Calculated properties

| Crystal | Space group | System | Theory | Remark | E$_{form}$ [eV] |
|---|---|---|---|---|---|
| Ga$_2$BP$_3$ | P3m1 | neutral P vacancy (VP) (next to 1 B), 24-atom supercell, referenced to the pure elements | WC | doubtful: it includes the strain energy of another functional's geometry | 2.81 |
| V15Rh | Pm-3m | neutral Rh-on-V antisite (site 2 of 4), 32-atom cell, Rh-rich | r²SCAN+SOC | - | -1.88 |
| Ga$_5$AlN$_5$As | P3m1 | neutral As vacancy (VAs), 48-atom supercell, referenced to the pure elements | LDA | doubtful: it includes the strain energy of another functional's geometry | -0.78 |
| double perovskite Ba2CoWO6 | - | neutral missing Ba atom, Ba-rich | r²SCAN+U | - | 8.20 |
| Sr2CaSbBr3 | P4/mmm | neutral Ca-on-Sr antisite, 28-atom cell, from the pure elements | MACE-MPA-0 (machine-learned potential) | - | 0.14 |
| HfSnS$_2$Te$_2$ | P3m1 | neutral Sn vacancy (VSn) (next to 6 S), 36-atom supercell, referenced to the pure elements | rVV10 | - | 5.28 |
| TiVInC | P$\bar{3}$m1 | neutral Ti vacancy (Vac$_\text{Ti}$), 32-atom supercell, referenced to the pure elements | PBEsol | - | 5.14 |
| ScZnRhO$_4$ | Imma | neutral Zn antisite on the Sc site (ZnSc), 28-atom supercell, referenced to the pure elements | HSE06 | doubtful: it includes the strain energy of another functional's geometry | 7.17 |
| MnAu$_{14}$Ge | Amm2 | neutral interstitial Au (Au$_\text{i}$), 32-atom supercell, referenced to the pure elements | PBEsol | - | 2.13 |
| MnPd$_4$ | I4/m | neutral Mn vacancy (VMn), Mn-rich chemical potentials | r2SCAN | - | 2.83 |
| Ca$_2$CoPtN | P4/mmm | neutral Co vacancy (VCo), 30-atom supercell, referenced to the pure elements | MACE-MPA-0 (machine-learned potential) | - | 1.49 |
| MgCuP | F$\bar{4}$3m | neutral P vacancy (VP), 24-atom supercell, referenced to the pure elements | SCAN+rVV10 | doubtful | 1.85 |
| wolframite-type scandium orthotantalate | - | neutral Sc vacancy (VSc), Sc-rich chemical potentials | r2SCAN | - | 14.54 |
| BaY3Ru | P63/mmc | neutral Y vacancy, 30-atom cell, from the pure elements | r2SCAN | - | 2.28 |
| Sr6BiAl(BO3)6 | No. 148 | neutral vacancy on the strontium sublattice, Sr-rich | r2SCAN | - | 8.94 |
| Al5P2AsSb2 | Cm | neutral P-on-Al antisite (next to 1 P and 3 Sb), 30-atom cell, from the pure elements | r2SCAN | - | 2.21 |
| La$_2$Ni$_4$AgSi$_3$ | P$\bar{4}$m2 | neutral Si antisite on the Ni site (SiNi) (site 2 of 3), 30-atom supercell, referenced to the pure elements | PBEsol | - | 0.30 |
| Ga$_4$P$_3$As | P222$_1$ | neutral Ga vacancy (VGa) (next to 1 As and 3 P), 32-atom supercell, referenced to the pure elements | r2SCAN | - | 4.31 |
| MnBi2S4 | C2/m | neutral S-on-Mn antisite (site 1 of 2), 28-atom cell, from the pure elements | r²SCAN+rVV10 | not the ground state; doubtful: it includes the strain energy of another functional's geometry | 3.73 |
| Cu$_2$HgSnSe$_2$Te$_2$ | Fmm2 | neutral Cu vacancy (VCu), 32-atom supercell, referenced to the pure elements | HSE06 | doubtful: it includes the strain energy of another functional's geometry | 1.02 |
| Rh$_2$Pt$_9$Au | P4/mmm | neutral N interstitial (N$_\text{i}$), 24-atom supercell, referenced to the pure elements | PBEsol | - | 2.02 |
| Ti4NbCN4 | I4/mmm | neutral Ti vacancy (next to 6 N), 50-atom cell, from the pure elements | r2SCAN | - | 3.01 |
| SrAg$_4$ | I4/mmm | neutral Ag vacancy (VAg) (5-fold site), silver-rich, 25 atoms/cell | MS1 | doubtful: it includes the strain energy of another functional's geometry | 0.58 |
| Sc$_3$Cu$_6$Ga$_5$ | C2/m | neutral Sc vacancy (VSc) (12-fold site), 28-atom supercell, referenced to the pure elements | r²SCAN+SOC | doubtful: it includes the strain energy of another functional's geometry | 2.90 |
| La$_2$MoO$_6$ | P2$_1$/c | neutral interstitial La (La$_\text{i}$), 36-atom supercell, referenced to the pure elements | HSE06 | - | -3.97 |
| Sc$_4$HfN$_4$ | R$\bar{3}$m | neutral Hf vacancy (VHf), 36-atom supercell, referenced to the pure elements | r2SCAN | doubtful | 3.96 |
| NbNiSn | F-43m | neutral Ni vacancy, 24-atom cell, from the pure elements | HSE06 | doubtful: it includes the strain energy of another functional's geometry | 0.83 |
| In$_4$PAs$_2$Sb | P1 | neutral Cu interstitial (Cu$_\text{i}$), 32-atom supercell, referenced to the pure elements | r2SCAN | doubtful | 1.60 |
| Ta$_3$Nb$_2$CN$_4$ | P3m1 | neutral C vacancy (VC), 40-atom supercell, referenced to the pure elements | r2SCAN | - | 2.14 |
| RbPb$_2$Br$_5$ | I4/mcm | neutral Rb vacancy (VRb), 32-atom supercell, referenced to the pure elements | PBEsol | - | 4.60 |
| CsMg2Zn2As3 | Pmmm | neutral As interstitial, 32-atom cell, from the pure elements | mBEEF | doubtful: it includes the strain energy of another functional's geometry | 2.05 |
| silver indium disulfide (AgInS$_2$) | R3m | neutral S vacancy (VS) (6-fold site), 28-atom supercell, referenced to the pure elements | PBEsol | - | 1.49 |